DFT results

Task: estimate the DFT (r2SCAN) result for marshite (copper monoiodide).
Answer: magnetic moment 0.00 μB/formula unit

Task: estimate the r²SCAN+rVV10 result for C28H26CuN4O6 (space group P-1).
Answer: magnetic moment 1.00 μB/formula unit

Q: What does r²SCAN+rVV10 give for CuScS2 (space group P3m1)?
A: The magnetic moment is 0.00 μB/formula unit.

Task: estimate the hybrid DFT (HSE06) result for Cd2Si2SbAs3 (space group C2).
Answer: magnetic moment 0.00 μB/formula unit

Task: estimate the DFT (r2SCAN) result for Zr3Tl (space group Pm-3n).
Answer: magnetic moment 0.00 μB/formula unit

Q: What does DFT (r2SCAN) give for HfSnF8 (space group Cmmm)?
A: The magnetic moment is 0.00 μB/formula unit.

Task: estimate the optPBE-vdW result for Co3Pt2Pd5 (space group P4/mmm) (remark: another spin order may be lower).
Answer: magnetic moment 7.92 μB/formula unit

Q: What does DFT (r2SCAN) give for potassium trifluorostannate(II) (space group R3c)?
A: The magnetic moment is 0.00 μB/formula unit.

Q: What does hybrid DFT (HSE06) give for manganic chloride (space group R-3)?
A: The magnetic moment is 4.0 μB/formula unit.

Q: What does DFT (r2SCAN) give for KBiTi2O6 (space group Pmm2)?
A: The magnetic moment is 0.00 μB/formula unit.

Q: What does DFT (r2SCAN) give for SrYO2 (space group Pca2_1) (remark: the magnetic order is undecided)?
A: The magnetic moment is 0.1 μB/formula unit.

Q: What does DFT (r2SCAN) give for CoHg8As7P8 (space group P1)?
A: The magnetic moment is 0.00 μB/formula unit.

Task: estimate the DFT (r2SCAN) result for Mg3V7C8 (space group I4/m).
Answer: magnetic moment 0.00 μB/formula unit

Q: What does PBE+rVV10L+U give for Sb2FeGaO6 (space group R3) (remark: not the ground state)?
A: The magnetic moment is 5.0 μB/formula unit.

Q: What does SOGGA give for Pd6CoAl2 (space group Fmmm) (remark: another spin order may be lower)?
A: The magnetic moment is 2.29 μB/formula unit.

Q: What does DFT (r2SCAN) give for LaMnAsO6 (space group P312) (remark: other calculations of this phase find no net moment)?
A: The magnetic moment is 3.00 μB/formula unit.